{"compound": "Ba₈AgO₂", "space_group": "C2/c", "method": "r2SCAN+rVV10", "states at the Fermi level per eV per atom of its element (Ba 5d)": 0.82, "states at the Fermi level per eV per atom of its element (Ag 4d)": 0.024, "states at the Fermi level per eV per atom of its element (O 2p)": 0.069}
{"compound": "Ni₁₅RhAl₄", "space_group": "P4/mmm", "method": "r²SCAN", "states at the Fermi level per eV per atom of its element (Ni 3d)": 0.76, "states at the Fermi level per eV per atom of its element (Rh 4d)": 1.03, "states at the Fermi level per eV per atom of its element (Al 3p)": 0.16}
{"compound": "Sr3CuGa3", "space_group": "C2/m", "method": "r²SCAN", "states at the Fermi level per eV per atom of its element (Sr 4d)": 0.55, "states at the Fermi level per eV per atom of its element (Cu 3d)": 0.12, "states at the Fermi level per eV per atom of its element (Ga 4s)": 0.033, "states at the Fermi level per eV per atom of its element (Ga 4p)": 0.81}
{"compound": "CaCu5", "space_group": "P6/mmm", "method": "r²SCAN", "states at the Fermi level per eV per atom of its element (Ca 3d)": 0.39, "states at the Fermi level per eV per atom of its element (Cu 3d)": 0.11}